First-principles data

Task: estimate the r2SCAN+U result for HfFe₂F₈ in I-42m, tetragonal.
Answer: formation energy relative to the convex hull 9 meV atom⁻¹, ρ 5.65 g cm⁻³ and formation energy with SOC -3.233 eV atom⁻¹

Task: estimate the r²SCAN result for a (211) slab of Pd₆Sr₂Si in Fm-3m, cubic (remark: perhaps lowered by a distortion).
Answer: surface formation energy 1.23 J m-2

Q: What does r²SCAN give for In₂Ni₂Sc in P-3m1, trigonal?
A: The n(Sc 3d) per atom summed over filled states is 1.9, the E_F-referenced center of mass of the occupied Sc 3d partial DOS is -2.11 eV, the n(Ni 3d) per atom summed over filled states is 8.9, the E_F-referenced center of mass of the occupied Ni 3d partial DOS is -1.77 eV, the n(In 5s) per atom summed over filled states is 1.1 and the E_F-referenced center of mass of the occupied In 5s partial DOS is -6.18 eV.

Task: estimate the GGA-PBEsol result for HfSc₂SrO₆ in R-3, rhombohedral.
Answer: Voigt–Reuss–Hill shear modulus 57.05 GPa, modulus of elasticity (Hill average) 144.6 GPa, C11 271.0 GPa, C12 85.64 GPa and C13 39.88 GPa